We ran r2SCAN on VSiC2 in #160 and found that its unit cell volume (hexagonal axes) is 131.0 Å³ and its number of formula units Z is 3.
When Ti2TaMo2 in #166 is calculated with LDA, the unit cell volume (hexagonal axes, Z = 3) is 233.3 Å³ and the volume per atom is 15.55 Å³.
We ran PBEsol on Ti4Au4AlTl3 in #215 and found that its unit cell volume is 243.4 Å³ and its number of atoms in the cell is 12.
We ran r2SCAN+rVV10 on NaLi(N3)2 in C2/m and found that its unit cell volume (16 atoms) is 192.2 Å³ and its volume per atom is 12.01 Å³.
We ran MACE-MPA-0 (machine-learned potential) on YbPtPb2 in #123 and found that its unit cell volume (Z = 1) is 98.02 Å³ and its volume per atom is 24.51 Å³.
We ran r2SCAN on HfTi2GeO8 in Immm and found that its unit cell volume is 256.1 Å³, its number of formula units Z is 2 and its volume per atom is 10.67 Å³.
When MnSe in #160 is calculated with PBE, the unit cell volume (hexagonal axes) is 363.8 Å³, the number of atoms in the cell is 18 and the volume per atom is 20.21 Å³.
When V2Co3Pt in #5 is calculated with PET-OMat-S (machine-learned potential), the unit cell volume is 147.2 Å³, the number of formula units Z is 2 and the volume per atom is 12.26 Å³.
When Er3PbB in #221 is calculated with r2SCAN, the unit cell volume (Z = 1) is 123.1 Å³ and the volume per atom is 24.63 Å³.
When LaPa7O19 in #188 is calculated with r2SCAN, the unit cell volume (54 atoms) is 855.4 Å³.
When CuNb2Sb3 in #115 is calculated with HSE06, the unit cell volume is 117.3 Å³ and the number of formula units Z is 1.
When In2GaSbAs2 in Cm is calculated with PET-OMat-S (machine-learned potential), the unit cell volume (Z = 2) is 356.3 Å³.
We ran r2SCAN on UCuGa in P63/mmc and found that its unit cell volume is 106.2 Å³, its number of formula units Z is 2 and its volume per atom is 17.70 Å³.
We ran HSEsol on Gd3Pt2AuIn3 in #189 and found that its unit cell volume is 196.3 Å³, its number of atoms in the cell is 9 and its volume per atom is 21.81 Å³.
We ran HSE06 on Ir4CuPd3 in C222 and found that its unit cell volume (Z = 2) is 222.7 Å³ and its volume per atom is 13.92 Å³.
We ran PBEsol on BaMg2AsBi in #156 and found that its unit cell volume is 149.5 Å³ and its number of formula units Z is 1.